PBEsol predicts that NaAlO2 [Fd-3m] has a unit cell volume (32 atoms) of 507.1 Å³.
r2SCAN predicts that Zn4BeS5 [I-4] has a unit-cell volume of 368.2 Å³ and a number of formula units Z of 2.
r2SCAN+U predicts that La2NiCoO6 [P-1] has a volume of the conventional unit cell of 117.0 Å³, a number of atoms in the cell of 10 and a volume per atom of 11.70 Å³.
r2SCANh predicts that Pb24Ti7SiO40 [P1] has a unit cell volume of 1283 Å³, a number of formula units Z of 1 and a volume per atom of 17.82 Å³.
LDA predicts that Sc2MoAl3 [R-3m] has a unit cell volume (hexagonal axes) of 307.0 Å³, a number of formula units Z of 3 and a volume per atom of 17.06 Å³.
MACE-MPA-0 (machine-learned potential) predicts that K4AuCuAsP [Cm] has a volume of the unit cell (Z = 2) of 452.1 Å³.
SevenNet-l3i5 (machine-learned potential) predicts that SrCaS2O8 [R-3] has a volume of the conventional unit cell (hexagonal axes) of 483.7 Å³ and a number of atoms in the cell of 36.
r2SCAN+rVV10 gives Bi2MnSe4 [C2/m] a unit cell volume of 740.9 Å³ and a number of formula units Z of 4.
HSE06 predicts that Li2NaZnF6 [Fm-3m] has a cell volume (40 atoms) of 530.5 Å³.
SevenNet-l3i5 (machine-learned potential) predicts that GeSiO4 [I41md] has a conventional cell volume of 211.6 Å³, a number of formula units Z of 4 and a volume per atom of 8.816 Å³.
PET-MAD-S 1.6 (machine-learned potential) gives Ta4Ir [I4/m] a volume of the unit cell of 171.3 Å³ and a number of formula units Z of 2.
MACE-MPA-0 (machine-learned potential) predicts that Fe3MnNi8 [C2/m] has a unit cell volume of 271.6 Å³ and a number of formula units Z of 2.
r2SCAN gives Zr2Ir2SnAl [P-6m2] a unit cell volume (6 atoms) of 106.5 Å³.
EAM (force field) predicts that Mo3Co3Al2 [R32] has a volume of the unit cell (hexagonal axes) of 355.3 Å³ and a number of atoms in the cell of 24.
r2SCAN+rVV10 gives PdTeCl [C2/m] a unit cell volume of 325.3 Å³ and a number of formula units Z of 4.
PET-OMat-S+D3(BJ) (machine-learned potential) gives inverse perovskite LiSrH3 a volume of the conventional unit cell of 51.99 Å³, a number of atoms in the cell of 5 and a volume per atom of 10.40 Å³.